{"formula": "RuFeY2C2", "sg": "Pmmm", "xc": "r²SCAN", "M_tot per f.u. [Bohr magnetons]": 0.00}
{"formula": "Cu2Ni2Ir", "sg": "Imm2", "xc": "PBEsol", "remark": "another spin order may be lower", "net magnetisation [μB per formula unit]": 0.57}
{"formula": "Os2WLi", "sg": "Fm-3m", "xc": "r²SCAN", "net magnetic moment [μB per formula unit]": 0.00}
{"formula": "Zr2Y2Ba3Si16N28", "sg": "Cmm2", "xc": "r²SCAN", "total magnetic moment [μB/formula unit]": 0.00}
{"formula": "PtNi2Mn", "sg": "I4/mmm", "xc": "r²SCAN", "magnetic moment [μB/formula unit]": 5.59}
{"formula": "NbCuK2Se4", "sg": "Fddd", "xc": "r²SCAN+rVV10", "net magnetic moment [μB per formula unit]": 0.00}
{"formula": "PuBr3", "sg": "Cmcm", "xc": "HSE06+D3(BJ)", "remark": "another spin order may be lower", "magnetic moment per formula unit [μB]": 5.0}
{"formula": "CuZnO4H4", "sg": "Pm", "xc": "r²SCAN+rVV10", "magnetic moment per formula unit [μB]": 0.00}
{"formula": "TiScCN", "sg": "P4/nmm", "xc": "r²SCAN", "M_tot per f.u. [Bohr magnetons]": 0.00}
{"formula": "MgH3SCl3", "sg": "Pm", "xc": "r²SCAN", "magnetic moment [μB/formula unit]": 0.00}
{"formula": "MnCoPrSi2", "sg": "I-4m2", "xc": "PBEsol", "remark": "other calculations of this phase find no net moment", "magnetic moment [μB per formula unit]": 0.54}
{"formula": "CaAg2", "sg": "P63/mmc", "xc": "r²SCAN", "net magnetic moment [μB/formula unit]": 0.00}